| Formula | Space group | Case | Functional | Remark | Result |
|---|---|---|---|---|---|
| NiTiGe | Pnma | electron transport | r2SCAN + spin-orbit coupling | The undoped crystal's own electrons and holes change the coefficient by 10 μV/K or more up to 10²⁰ per cm³ at 300 K, up to 10²¹ at 600 K and up to 10²¹ at 900 K, and the second set's often at heavier doping and lower temperature too. Those values hang on the overlap, and on giving electrons and holes the same relaxation time. HSE06 gives these bands no gap | thermopower at 900 K for a doping level of 1e+18 cm⁻³ -34 uV/K; thermopower at 900 K for a doping level of 1e+19 cm⁻³ -35 uV/K; thermopower at 900 K for a doping level of 1e+20 cm⁻³ -39 uV/K; thermopower at 900 K for a doping level of 1e+21 cm⁻³ -68 uV/K |
| CeNF | R-3m | shear strain of +5.4% between the [1-100] and [0001] directions | HSE | doubtful | hole effective mass (harmonic mean over directions) 1.176 mₑ |
| PdSeO3 (palladium(II) selenite) | P21/m | - | r2SCAN+rVV10 | - | rate of change of the band gap with pressure 20.1 meV/GPa; calculated V(dE_g/dV) -0.58 eV; calculated change in the smallest direct energy gap per unit volumetric strain -1.44 eV; incompressibility K 28.8 GPa |
| Tm(NO3)3 (thulium trinitrate) | P21/c | (100) surface plane, O-terminated, with O and N beneath | r2SCAN+rVV10 | - | surface relaxation Δz of the outer O atoms (relative to the slab center, outward positive) -0.02 Å |